Formula  Symmetry  Functional  Result
tetragonal BaPt₂As  I4₁/amd, #141  r2SCAN+rVV10  unit cell volume (Z = 4) 438.4 Å³
trigonal PdTeSe  P3̄m1, #164  optB86b-vdW  cell volume V (6 atoms) 133.7 Å³
rhombohedral NaBiCl₆  R3̄m, #166  WC  volume of the conventional unit cell (hexagonal axes) 770.9 Å³; number of formula units Z 3; volume per atom 32.12 Å³
Sr2GaSi  C2  HSE06  volume of the conventional unit cell 236.7 Å³; number of formula units Z 2; volume per atom 29.59 Å³
Y2ZnAl  Amm2  HSE06  unit cell volume 194.8 Å³; number of atoms in the cell 8
NaLa2BiO6  P21/c  r2SCAN  cell volume (20 atoms) 293.4 Å³
wurtzite GaN  P63mc  r2SCAN+D3(BJ)  cell volume 46.40 Å³; number of formula units Z 2
tetragonal Hf₅Ta₃V₄  I4mm, #107  HSEsol  volume of the unit cell (Z = 2) 429.0 Å³; volume per atom 17.88 Å³
Na5CaSiP  P-6m2  r2SCAN  unit-cell volume 203.4 Å³; number of atoms in the cell 8
rhombohedral TiMoS₃Se  R3m, #160  HSE06+D3(BJ)  cell volume (hexagonal axes) 319.3 Å³; number of atoms in the cell 18
Ba2SrTi3O9  Amm2  SevenNet-l3i5 (machine-learned potential)  unit cell volume 394.6 Å³; number of formula units Z 2
rhombohedral BaRhAg₂In₄  R3̄m, #166  r2SCAN  unit cell volume (hexagonal axes) 584.8 Å³; number of atoms in the cell 24; volume per atom 24.37 Å³
monoclinic Cu₂HfSe₃  C2/m, #12  r2SCAN+rVV10  unit cell volume (24 atoms) 489.8 Å³
triclinic Cs₂AgPS₄  P1̄, #2  r2SCAN+rVV10  unit cell volume (16 atoms) 461.1 Å³
MoSi2-type Au2Al  I4/mmm  EAM (force field)  unit cell volume 104.2 Å³; number of atoms in the cell 6; volume per atom 17.37 Å³
Ti4NiPt3Si4  P-43m  PBE  cell volume (12 atoms) 197.3 Å³
ZrSiS  P4/nmm  PBEsol  cell volume 99.27 Å³; number of atoms in the cell 6; volume per atom 16.54 Å³
rhombohedral B₂CN₂  R3m, #160  r2SCAN+rVV10  unit cell volume (hexagonal axes) 350.4 Å³; number of atoms in the cell 60
rhombohedral CsNaCl₂  R3̄m, #166  r2SCAN+rVV10  unit cell volume (hexagonal axes, 12 atoms) 360.7 Å³
hexagonal ZrOs₃B₂  P6/mmm, #191  MS-B86bl  cell volume V (Z = 1) 76.88 Å³
orthorhombic V₄PdIn  Cmmm, #65  PBEsol  unit-cell volume (Z = 2) 172.7 Å³; volume per atom 14.39 Å³
monoclinic AgCuIn₂S₂Te₂  C2, #5  r2SCAN  unit-cell volume (16 atoms) 434.9 Å³; volume per atom 27.18 Å³
tetragonal Pt₄Cu₂InGa  I4/mmm, #139  WC  cell volume (16 atoms) 234.4 Å³
tetragonal Zr₃Si₂  P4/mbm, #127  r2SCAN  unit cell volume (10 atoms) 187.2 Å³